formula	symmetry	case	functional	remark	result	measured
orthorhombic ZnSiN2	Pna21	-	r2SCAN+rVV10	-	shear modulus 126 GPa; Young's modulus 318 GPa	-
As2SeS2	P21/c	Se vacancy	HSE06	further charges may be stable	transition level above valence band (+2/0) 0.77 eV; transition level below conduction band (+2/0) 1.02 eV; transition level above valence band (0/-1) 1.44 eV; transition level below conduction band (0/-1) 0.35 eV	-
amorphous SiO₂/HfO₂ stack with an oxide layer whose cations are 75% cesium and 25% calcium	-	-	r2SCAN	a learned potential made the glass	added thickness 3.43 Å; energy per cation from its crystalline oxide -1.37 eV	-
Gd₄Sb₃	I-43d	Sb-site P (PSb), 1 in 12	PBEsol	-	density of states within about 0.4 eV of the Fermi level 2.804 states/eV per atom; spin polarisation near the Fermi level -74.31 %; net spin moment of the cell 119.6 μB; largest spin moment on one atom 7.244 μB	-
PaLiO₃	R-3m	-	r2SCAN+rVV10	-	formation energy -3.43 eV per atom	-
Mg(110) surface	Im-3m	Mg-terminated, with Mg beneath	r2SCAN	-	work function 3.82 eV	Mg (P63/mmc): work function = 3.7 eV (in vacuum)
Bi₂Pt₂Pd	R-3m	-	HSE06	-	computed band gap with spin-orbit coupling 0.00 eV	-
Li₃As	P6₃/mmc	at 300 K	r2SCAN	-	frequency below which heat is carried in 100 nm grains (50%) 81 cm-1; frequency below which heat is carried in 100 nm grains (90%) 178 cm-1	-
InCuSeS	I2₁2₁2₁	-	r2SCAN	-	magnetic moment 0.00 μB per atom	-
HfSrSi₃O₉	P-6c2	Hf antisite on the Si site (HfSi)	r2SCAN with HSE06 band edges	-	transition level above valence band (+1/0) 1.00 eV; transition level below conduction band (+1/0) 5.55 eV; transition level above valence band (0/-1) 6.19 eV; transition level above valence band (-1/-2) 6.20 eV; transition level below conduction band (-1/-2) 0.34 eV	-
ScPd14Ag	P4/mmm	neutral Pd vacancy (site 1 of 5), 32-atom cell	PBEsol	-	density of states within about 0.4 eV of the Fermi level 1.150 states/eV per atom	-
Fe4NiGe2	R-3m	-	r2SCAN	-	mean Bader basin volume (Fe) 11.1 Å³; mean Bader basin volume (Ni) 11.8 Å³; mean Bader basin volume (Ge) 14.5 Å³	-
FeLa₄Sb₂Se₁₀	Pbcm	-	PBEsol	-	formation energy -1.29 eV per atom	-
Y2O2S	P63/mmc	-	r2SCAN	-	mean Bader basin volume (Y) 13.0 Å³; mean Bader basin volume (O) 14.6 Å³; mean Bader basin volume (S) 27.4 Å³	-
Ba₃Sb₂O₈	R-3m	recoil-free γ-ray resonance absorption by antimony-121	r2SCAN	-	isomer shift against InSb (Sb) 6.26 mm/s; quadrupole coupling (Sb) 0.60 mm/s; field gradient Vzz (Sb) -1.37 ×10²¹ V/m²; field gradient's asymmetry (Sb) 0.00	-
Bi₂GeO₅	Cmc2₁	-	r2SCAN	without LO-TO splitting	highest zone-center phonon 855 cm⁻¹	-
RhLuF₇	P2₁	-	r2SCAN	-	nearest neighbours (Rh–F) 1.89 Å; nearest neighbours (Lu–F) 2.10 Å	-
CaLaAgSe3	Pnma	(210) surface	r2SCAN	-	surface energy 0.72 J/m²	-
Yb₂Ba₃O₅Te	P4/mmm	-	r2SCAN	-	magnetic moment 0.00 μB per atom	-
MoW₂Ta₃(010) surface	Cmmm	20.3 Å film	PBEsol	-	work function 4.76 eV	-
Pt4Cu	I4/mmm	-	BEEF-vdW	-	density of states within about 0.2 eV of the Fermi level 1.577 states/eV per atom	-
Al₉Zn₂Ca₃	Immm	-	r2SCAN	-	width of hyperbolic range 0.00 eV; mean interband ε2 from 800 to 2500 nm 48	-
Au₂Cs₃I	Immm	-	HSE06	-	density 4.633 g/cm³; mean distance to the nearest neighbour 3.754 Å; lattice constant a 5.363 Å; lattice constant b 7.628 Å; lattice constant c 16.11 Å; mean distance from the I site to its 6 nearest neighbours 3.854 Å	-
amorphous Ge0.6Al0.4O1.8 on 4H-SiC	-	-	dielectric-dependent PBE0	a learned potential made the glass	computed insulator gap 6.663 eV	-
D019 Co₃W	P6₃/mmc	-1.5% biaxial strain in the (10-10) plane	CHGNet 0.3.0 (machine-learned potential)	without LO-TO splitting	highest zone-center phonon 205 cm⁻¹	-
Zn₉Co₂Zr₃	Immm	-	r2SCAN with spin–orbit coupling	-	orbital moments (spins along c, Co) 0.085 μB; orbital moments (spins along b, Co) 0.079 μB	-
VRhZn	P4/nmm	-2% biaxial strain in the (001) plane	optB88-vdW	-	volume 13.6 Å³ per atom	-
CuNi₅	P-6m2	-	r2SCAN	-	log moment slope with log volume 1.29; hydrostatic bulk modulus 197 GPa	-
Sr2BiMnS5	Cmc21	at 300 K	r2SCAN	-	median free path (heat carriers) 10 nm; median speed (heat carriers) 1.9 km/s; median lifetime (heat carriers) 5.1 ps	-
MnCuRbTe₂	I-4m2	+1.2% uniaxial strain along [001]	HSE06	-	largest spin moment on one atom 4.449 μB; energy relative to the unstrained cell 0.308 meV/atom; uniaxial stress, positive in tension 0.343 GPa	-
Mg₃S₂O₁₀H₂	P4₃2₁2	-	r2SCAN	-	electron effective mass 0.51 electron masses	-
CoPO₄	C222₁	-	r2SCAN+U	-	Neel temperature 56 K; mean field temperature 76 K; Curie Weiss temperature -76 K; magnon bandwidth 9.9 meV; fastest magnon speed 4.9 km/s; slowest magnon speed 3.0 km/s	-